First-principles data

compound	space group	method	conventional cell volume (Z = 4) [Å³]
rock-salt MgSe	Fm-3m	PET-MAD-S 1.6 (machine-learned potential)	164.3